{"formula": "wurtzite BeO", "case": "hydrogen interstitial defect (Hᵢ)", "xc": "DFT (r2SCAN)", "metastable (+1/0) thermodynamic transition level above the valence band edge [eV]": 5.29, "metastable (0/-1) thermodynamic transition level above the valence band edge [eV]": 4.04}
{"formula": "HfO2", "sg": "Pca21", "case": "Al on Hf's site next to Mg on Hf's site", "xc": "hybrid DFT (HSE06)", "remark": "the host may rearrange around Al_Hf–Mg_Hf(-1)", "metastable (-1/-2) thermodynamic transition level above the valence band edge [eV]": 2.03, "metastable (-1/-2) thermodynamic transition level below the conduction band edge [eV]": 4.05}
{"formula": "4H-CSi", "case": "substitutional oxygen on the carbon site next to substitutional phosphorus on the carbon site (O_C–P_C)", "xc": "hybrid DFT (HSE06)", "metastable (+3/+2) thermodynamic transition level above the valence band edge [eV]": 1.42, "metastable (+3/+2) thermodynamic transition level below the conduction band edge [eV]": 1.72, "metastable (+2/+1) thermodynamic transition level above the valence band edge [eV]": 1.09, "metastable (+2/+1) thermodynamic transition level below the conduction band edge [eV]": 2.05}
{"formula": "HfZrO₄ (hafnium zirconium oxide)", "sg": "Pc, no. 7", "case": "substitutional lanthanum on the zirconium site next to substitutional tantalum on the hafnium site (La_Zr–Ta_Hf), an ordered alloy", "xc": "PBE0", "metastable (-1/-2) thermodynamic transition level above the valence band edge [eV]": 5.57, "metastable (-2/-3) thermodynamic transition level above the valence band edge [eV]": 5.53}
{"formula": "cubic Y2O3", "sg": "Ia-3", "case": "Ge on Y's site next to Ge on Y's site", "xc": "hybrid DFT (HSE06)", "metastable (+2/+1) thermodynamic transition level above the valence band edge [eV]": 3.84, "metastable (+2/+1) thermodynamic transition level below the conduction band edge [eV]": 1.82, "metastable (+1/0) thermodynamic transition level above the valence band edge [eV]": 2.80, "metastable (+1/0) thermodynamic transition level below the conduction band edge [eV]": 2.86, "metastable (0/-1) thermodynamic transition level above the valence band edge [eV]": 4.59, "metastable (0/-1) thermodynamic transition level below the conduction band edge [eV]": 1.07}
{"formula": "alpha-Al2O3", "sg": "R-3c", "case": "vacancy of Al next to interstitial H", "xc": "DFT (r2SCAN)", "remark": "the host may rearrange around v_Al–H_i(-4); v_Al–H_i(-4) may not be converged", "metastable (-3/-4) thermodynamic transition level above the valence band edge [eV]": 5.11}
{"formula": "zinc-blende GaAs", "sg": "F-43m", "case": "As on Ga's site next to O on As's site", "xc": "DFT (r2SCAN)", "metastable (0/-1) thermodynamic transition level above the valence band edge [eV]": 0.85}
{"formula": "InGaZnO₄ (indium gallium zinc oxide)", "sg": "P2/m, no. 10", "case": "gallium on the zinc site next to a zinc vacancy defect (Ga_Zn–Vac_Zn), an ordered alloy", "xc": "hybrid DFT (HSE06)", "remark": "the host may rearrange around Ga_Zn–v_Zn(+2); a lower state of Ga_Zn–v_Zn(+2) may be missing", "metastable (+2/+1) thermodynamic transition level above the valence band edge [eV]": 1.02, "metastable (+2/+1) thermodynamic transition level below the conduction band edge [eV]": 1.96}
{"formula": "rutile TiO2", "sg": "P42/mnm", "case": "F on O's site next to a vacancy of Ti", "xc": "hybrid DFT (HSE06)", "remark": "sensitive to the host's soft mode; the host may rearrange around F_O–v_Ti(0); F_O–v_Ti can rearrange into a lower defect", "metastable (0/-1) thermodynamic transition level above the valence band edge [eV]": 1.30, "metastable (0/-1) thermodynamic transition level below the conduction band edge [eV]": 2.08}
{"formula": "ZrSiO4", "sg": "I41/amd", "case": "La on Zr's site next to interstitial H", "xc": "hybrid DFT (HSE06)", "metastable (-1/-2) thermodynamic transition level above the valence band edge [eV]": 3.95, "metastable (-1/-2) thermodynamic transition level below the conduction band edge [eV]": 2.50}
{"formula": "alpha-quartz GeO2", "sg": "P3121", "case": "Si on Ge's site next to interstitial H", "xc": "DFT (r2SCAN)", "remark": "the host may rearrange around Si_Ge–H_i(-1)", "metastable (0/-1) thermodynamic transition level above the valence band edge [eV]": 3.48}
{"formula": "alpha-quartz SiO2", "sg": "P3221", "case": "Al on Si's site next to interstitial H", "xc": "DFT (r2SCAN)", "remark": "Al_Si–H_i(-2) is lower with its parts further apart", "metastable (-1/-2) thermodynamic transition level above the valence band edge [eV]": 5.00}
{"formula": "hexagonal La₂O₃", "sg": "P-3m1, no. 164", "case": "substitutional silicon on the lanthanum site (Si_La)", "xc": "DFT (r2SCAN)", "metastable (+1/0) thermodynamic transition level above the valence band edge [eV]": 3.97, "metastable (0/-1) thermodynamic transition level above the valence band edge [eV]": 3.93}
{"formula": "cubic O₃Sc₂", "case": "substitutional fluorine on the oxygen site next to an oxygen vacancy defect (F_O–Vac_O)", "xc": "DFT (r2SCAN)", "metastable (-2/-3) thermodynamic transition level above the valence band edge [eV]": 4.74}
{"formula": "zinc blende GeSi", "case": "hydrogen interstitial defect next to an oxygen interstitial defect (Hᵢ–Oᵢ), an ordered alloy", "xc": "DFT (r2SCAN)", "metastable (+1/0) thermodynamic transition level above the valence band edge [eV]": 0.53, "metastable (0/-1) thermodynamic transition level above the valence band edge [eV]": 0.24}
{"formula": "bixbyite In₂O₃", "sg": "Ia-3, no. 206", "case": "oxygen vacancy defect next to a hydrogen interstitial defect (Vac_O–Hᵢ)", "xc": "hybrid DFT (HSE06)", "remark": "the atom fills the vacancy", "metastable (+2/+1) thermodynamic transition level above the valence band edge [eV]": 1.79, "metastable (+2/+1) thermodynamic transition level below the conduction band edge [eV]": 0.82}